Calculated properties

crystal; symmetry; functional; result
Ni2 S1 Y6; P2_1/c, monoclinic; DFT (r2SCAN); "magnetisation μ0M 0.067 T; spin polarization at EF 11 %"
SrFeSn3; I4mm; DFT (r2SCAN); "magnetisation μ0M 0.17 T; spin polarization at EF -40 %"
C6H10Br2Cl2CuN8; P2_1/c, monoclinic; r²SCAN+rVV10; magnetisation μ0M 0.035 T
Ru5 Y2 Zn5; Pmmm, orthorhombic; DFT (r2SCAN); "magnetisation μ0M 0.079 T; spin polarization at EF 6 %"
Fe2 V13; P-1, triclinic; DFT (r2SCAN); "magnetisation μ0M 0.14 T; spin polarization at EF -20 %"
C12H12CuN10O6; P-1, triclinic; r²SCAN+rVV10; magnetisation μ0M 0.029 T
HgFe(SCN)4 (iron mercury thiocyanate); I-4, tetragonal; DFT (r2SCAN); magnetisation μ0M 0.16 T
Ba2 O4 Rh1; I4_1/acd, tetragonal; DFT (r2SCAN); "magnetisation μ0M 0.11 T; spin polarization at EF -84 %"
Fe5 Rh1 Ti6; Cmmm, orthorhombic; DFT (r2SCAN); "magnetisation μ0M 0.088 T; spin polarization at EF 49 %"